Simulation summary

DFT (r2SCAN) predicts that interstitial C in amorphous In2O3 (mean over sites) (remark: the same calculation in HSE06 failed its lab check; a learned potential made the glass; only 2 of 5 sites gave a value) has a transition level above valence band (+4/+2) of 1.18 eV.

r2SCAN+rVV10 with HSE06 band edges gives Pb on Bi's site in BaBi2O4 [C2/m] (site 4i at 0.1 0 0.81) a transition level above valence band (0/-1) of 1.04 eV and a transition level below conduction band (0/-1) of 2.68 eV.

hybrid DFT (HSE06) predicts that a substitutional carbon impurity at the oxygen site (CO) in calcite-type scandium orthoborate has a transition level above valence band (-1/-2) of 4.61 eV and a transition level below conduction band (-1/-2) of 1.69 eV.

r2SCAN with HSE06 band edges gives the hydrogen interstitial (Hᵢ) in ordered In₀.₁₂₅Ga₀.₈₇₅As [F4̄3m] a transition level above valence band (+1/-1) of 0.76 eV and a transition level below conduction band (+1/-1) of 0.29 eV.

DD-RSH-CAM gives a substitutional fluorine impurity at the oxygen site (FO) in Bi₂S₆O₂₁ [P1̄] (lattice site 2i, frac. coords [0.26, 0.72, 0.44]) a transition level above valence band (+1/-1) of 4.77 eV and a transition level below conduction band (+1/-1) of 3.64 eV.

DD-RSH-CAM predicts that a hafnium interstitial (Hfᵢ) in ordered Hf₀.₅Zr₀.₅O₂ [P1̄] (remark: further charges may be stable) has a transition level above valence band (+4/+3) of 3.81 eV, a transition level below conduction band (+4/+3) of 2.70 eV, a transition level above valence band (+3/+2) of 4.48 eV, a transition level below conduction band (+3/+2) of 2.03 eV, a transition level above valence band (+2/+1) of 4.73 eV and a transition level below conduction band (+2/+1) of 1.78 eV.

hybrid DFT (HSE06) gives F on Se's site in ScPSe3S [P-1] (site 2i at 0.12 0.54 0.79) (remark: further charges may be stable) a transition level above valence band (+1/-1) of 1.22 eV and a transition level below conduction band (+1/-1) of 0.78 eV.

hybrid DFT (HSE06) predicts that a missing selenium atom (VSe) in wurtzite-stannite Cu₂MgSiSe₄ (2a position with (x, y, z) = (0, 0.35, 0.89)) (remark: further charges may be stable) has a transition level above valence band (+2/+1) of 0.15 eV, a transition level below conduction band (+2/+1) of 2.03 eV, a transition level above valence band (+1/0) of 0.28 eV and a transition level below conduction band (+1/0) of 1.90 eV.

hybrid DFT (HSE06) predicts that the hydrogen interstitial (Hᵢ) in SrCa₈As₆ [R3̄] has a transition level above valence band (+1/-1) of 0.85 eV and a transition level below conduction band (+1/-1) of 1.20 eV.

DD-RSH-CAM gives a substitutional oxygen impurity at the phosphorus site (OP) in calcium monophosphide (CaP) [P6̄2m] (Wyckoff position 4h (1/3, 2/3, 0.2)) (remark: further charges may be stable) a transition level above valence band (+1/-1) of 0.29 eV and a transition level below conduction band (+1/-1) of 0.88 eV.

r2SCAN with HSE06 band edges gives a substitutional boron impurity at the carbon site (BC) in 27R-carborundum [R3m] (3a position with (x, y, z) = (0, 0, 0.03)) a transition level above valence band (+1/0) of 0.38 eV, a transition level below conduction band (+1/0) of 2.54 eV, a transition level above valence band (0/-1) of 1.04 eV and a transition level below conduction band (0/-1) of 1.88 eV. Experimentally, SiC (6H, P63mc) has a defect level above the valence band of 300 meV (for B, acceptor). Experimentally, SiC (phase not stated, 4-layer polytype) has a defect level above the valence band of 285 meV (for B, acceptor, shallowest reported value, polytype not restated (4H discussed)).

r2SCAN with HSE06 band edges gives antisite magnesium on the silver sublattice (Mg_Ag) in maricite-type AgMgVO₄ (remark: further charges may be stable) a transition level above valence band (+1/0) of 3.00 eV.